Computed values

[r²SCAN+rVV10 shifted to the HSE06 gap] TcHgO4Cl (C2/m): refractive index at 589 nm (along b) = 2.07, refractive index at 589 nm (at 20° from a) = 2.09, refractive index at 589 nm (at 50° from c) = 2.23
[r²SCAN+U shifted to the HSE06 gap] PaVP2O8 (P-3m1): refractive index at 589 nm (across c) = 1.82, refractive index at 589 nm (along c) = 2.51
[r²SCAN shifted to the HSE06 gap] RbCd(CO3)F (P-6c2): refractive index at 589 nm (across c) = 1.65, refractive index at 589 nm (along c) = 1.53
[r²SCAN shifted to the HSE06 gap] ThBa3F10 (Cmcm): refractive index at 589 nm (along a) = 1.55, refractive index at 589 nm (along b) = 1.54, refractive index at 589 nm (along c) = 1.56
[r²SCAN+U shifted to the HSE06 gap] V3O5F (Pmn2_1): refractive index at 589 nm (along a) = 3.15, refractive index at 589 nm (along b) = 3.11, refractive index at 589 nm (along c) = 1.59
[r²SCAN+U shifted to the HSE06 gap] MnNiAg2O4 (P2/m): refractive index at 589 nm (at 6° from a) = 3.05, refractive index at 589 nm (nearly perpendicular to the ab plane) = 3.24, refractive index at 589 nm (along b) = 3.46
[r²SCAN shifted to the HSE06 gap] KHf2P3O12 (R-3c): refractive index at 589 nm (across c) = 1.64, refractive index at 589 nm (along c) = 1.66
[r²SCAN shifted to the HSE06 gap+SOC] Bi3NaO4Cl2 (Amm2): refractive index at 589 nm (along a) = 2.33, refractive index at 589 nm (along b) = 2.34, refractive index at 589 nm (along c) = 2.16
[r²SCAN+rVV10 shifted to the HSE06 gap] Cs2ClF (R-3m): refractive index at 589 nm (across c) = 1.59, refractive index at 589 nm (along c) = 1.61
[r²SCAN+rVV10 shifted to the HSE06 gap] C12H26N2O10 (P-1): refractive index at 589 nm (at 37° from b) = 1.50, refractive index at 589 nm (at 59° from b) = 1.58, refractive index at 589 nm (at 31° from c) = 1.66
[r²SCAN shifted to the HSE06 gap] NbYON2 (P1): refractive index at 589 nm (at 38° from a) = 2.84, refractive index at 589 nm (at 42° from b) = 3.06, refractive index at 589 nm (at 15° from c) = 3.19
[r²SCAN+U shifted to the HSE06 gap] URb2Si3O9 (P6_3/m): refractive index at 589 nm (across c) = 1.63, refractive index at 589 nm (along c) = 1.65
[r²SCAN+rVV10 shifted to the HSE06 gap] C21H13CdNO4 (P-1): refractive index at 589 nm (at 41° from a) = 1.70, refractive index at 589 nm (at 27° from b) = 1.89, refractive index at 589 nm (at 50° from a) = 2.31
[r²SCAN+rVV10 shifted to the HSE06 gap] C6H6N2O3 (P-1): refractive index at 589 nm (at 35° from b) = 1.48, refractive index at 589 nm (at 27° from a) = 1.79, refractive index at 589 nm (at 62° from c) = 1.97
[r²SCAN shifted to the HSE06 gap] α-KB3H8: refractive index at 589 nm (at 39° from a) = 1.57, refractive index at 589 nm (at 35° from c) = 1.63, refractive index at 589 nm (along b) = 1.66
[r²SCAN+rVV10 shifted to the HSE06 gap] K3BP2 (C2/c): refractive index at 589 nm (along b) = 2.01, refractive index at 589 nm (at 50° from c) = 2.01, refractive index at 589 nm (at 29° from a) = 2.98
[r²SCAN+U shifted to the HSE06 gap] Mo3AlSr6O14 (C2): refractive index at 589 nm (at 44° from a) = 1.05, refractive index at 589 nm (along b) = 1.26, refractive index at 589 nm (at 43° from c) = 2.88
[r²SCAN+rVV10 shifted to the HSE06 gap] Zn2SrCs2Se4 (C2/m): refractive index at 589 nm (at 7° from c) = 2.25, refractive index at 589 nm (along b) = 2.31, refractive index at 589 nm (nearly perpendicular to the bc plane) = 2.32
[r²SCAN shifted to the HSE06 gap] V2CeBaO8 (P-3m1): refractive index at 589 nm (across c) = 1.97, refractive index at 589 nm (along c) = 2.05
[r²SCAN shifted to the HSE06 gap] MnNdPO (P4/nmm): refractive index at 589 nm (across c) = 3.65, refractive index at 589 nm (along c) = 2.99
[r²SCAN+rVV10 shifted to the HSE06 gap] C24H24O18Yb2 (P-1): refractive index at 589 nm (at 32° from b) = 1.55, refractive index at 589 nm (at 49° from a) = 1.65, refractive index at 589 nm (at 38° from c) = 1.76
[r²SCAN+rVV10 shifted to the HSE06 gap] Er2NdNa3Se6 (C2/m): refractive index at 589 nm (perpendicular to the ab plane) = 2.40, refractive index at 589 nm (along b) = 2.59, refractive index at 589 nm (along a) = 2.59
[r²SCAN+rVV10 shifted to the HSE06 gap] ordered CuGa0.5Al0.5Te2 (I-42m): refractive index at 589 nm (across c) = 3.50, refractive index at 589 nm (along c) = 3.62
[r²SCAN shifted to the HSE06 gap] CsAlW2O8 (P-3m1): refractive index at 589 nm (across c) = 1.75, refractive index at 589 nm (along c) = 1.79